IrAsS3 [P21, monoclinic] / r²SCAN+rVV10 / calculated E_gap 0.3 eV
Li2Co(SO4)2 [P21/c], at 600 K / r²SCAN+U / a-axis phonon thermal conductivity κph 1.9 W/m-K / phonon thermal conductivity along b 1.5 W/m-K / κ_lat (c axis) 1.9 W/m-K
Y6SnSb5 [C2/m, monoclinic], Sb-121 Moessbauer spectrometry / r²SCAN+rVV10 / mean isomer shift δ with respect to InSb 1.33 mm/s
SrMg2(AsO4)2 [P-1, triclinic], at 300 K / DFT-r2SCAN / lattice thermal conductivity 2.7 W/m-K / isotope-pure lattice thermal conductivity (LTC) 2.7 W/m-K / phonon thermal conductivity for a grain size of 100 nm 2.1 W/m-K / phonon thermal diffusivity 1.1 mm²/s / ρc_v 2.35 MJ/(m³ K) / specific-heat-weighted anharmonic phonon linewidth in percent of frequency 2.7
TiCoPtZn [F-43m] / DFT-r2SCAN / cell volume per atom 14 A^3/atom
BaFeN3 [C2/m, monoclinic] / DFT-r2SCAN / elastic constant C11 90.7 GPa / elastic constant C12 29.6 GPa / elastic constant C13 28.5 GPa / elastic constant C22 43.8 GPa / elastic constant C23 41.0 GPa / elastic constant C33 134 GPa
K2UHfN4 [P2/m, monoclinic] / DFT-r2SCAN / Vzz(U) 69.6 ×10²¹ V/m² / U quadrupolar asymmetry parameter ηQ 0.36 / Vzz(Hf) 19.0 ×10²¹ V/m² / Hf quadrupolar asymmetry parameter ηQ 0.74 / Hf NQCC (absolute value) 1548 MHz / max. NQR freq. (Hf) 312 MHz
Zn5Te4S [Imm2, orthorhombic] / r²SCAN+rVV10 / elastic constant C44 36.5 GPa / elastic constant C55 36.2 GPa / elastic constant C66 17.3 GPa
Pd6CuSb [P4/mmm] / DFT-r2SCAN / DOS at EF with SOC 0.67 per eV per atom
LaPtTe [Pnma, orthorhombic] / DFT-r2SCAN / formation energy from the elements -1.3 eV per atom
Ti2TaVN2 [P4mm] / PBEsol+DMFT / largest screened d-shell local moment in the paramagnetic phase 0.241 μ_B / maximum short-time (τ = 0) d-shell moment 1.833 μ_B / quasiparticle mass enhancement 1.218
AgGaTe2(110) (I-42d)/GeTe(11-20) (R3m) junction / r²SCAN+rVV10 / W_sep 0.64 J m⁻² / shortest interatomic distance across the interface 2.66 Å / interface dipole -0.05 eV
CuHg2AlTe4 [Pmn21, orthorhombic] / r²SCAN + SOC (remark: The undoped crystal's own electrons and holes change the coefficient by 10 μV/K or more up to 10¹⁸ per cm³ at 600 K and up to 10¹⁹ at 900 K, and the second set's often at heavier doping and lower temperature too. Those values, of which some even have their sign reversed, hang on the gap, and on giving electrons and holes the same relaxation time. r2SCAN usually makes a gap too narrow. HSE06 gives these bands a gap of 0.80 eV) / intrinsic Seebeck coefficient along the c axis at 600 K -291 μV K⁻¹ / intrinsic Seebeck coefficient along the c axis at 900 K -199 μV K⁻¹
V2ReSi [Ama2, orthorhombic] / DFT-r2SCAN / Re(ε) at 633 nm 6.4 / imaginary part of the relative permittivity at 633 nm 35
Y5BiSe5 [C2/m, monoclinic] / r²SCAN+rVV10 / elastic constant C11 119 GPa / elastic constant C12 17.9 GPa / elastic constant C13 40.2 GPa / elastic constant C22 170 GPa / elastic constant C23 19.8 GPa / elastic constant C33 130 GPa
In2AlN3 [Fmm2, orthorhombic] / PET-OMAD-S (machine-learned potential) (remark: without LO-TO splitting) / highest-frequency Γ mode without LO–TO splitting 679 cm-1
Ag2ZrF6 [C2/c] / DFT-r2SCAN / energy separation ΔE to the next valence band 0.00 eV
LaNiRuIn2 [P4/nmm, tetragonal] / DFT-r2SCAN / formation energy from the elements -0.3 eV per atom
Mg2CdTe3 [Cc, monoclinic] / r²SCAN+rVV10 and r²SCAN / averaged LO-phonon energy ELO 28 meV
YTiSn [P4/nmm, tetragonal] / DFT-r2SCAN / cell volume per atom 24 A^3/atom
Sc5NiPd4 [P4/mmm] / DFT-r2SCAN / Re(ε) at 633 nm -4.0 / imaginary part of the relative permittivity at 633 nm 6.9
MoCoNi14 [Amm2, orthorhombic] / DFT-r2SCAN / cell volume per atom 11 A^3/atom
CrF2 [P21/c] / r²SCAN+U / Curie temp. 32 K / mean-field estimate of the ordering temperature 47 K / Curie–Weiss θ 47 K / spin wave (SW) bandwidth WSW 12 meV / magnon stiffness 11 meV Å² / micromagnetic exchange constant 0.47 pJ/m
HfTe2 [R-3m] / r²SCAN+rVV10 / density of states within about 0.2 eV of the Fermi energy 0.166 states/eV per atom / average band velocity magnitude at EF 4.091 10⁵ m/s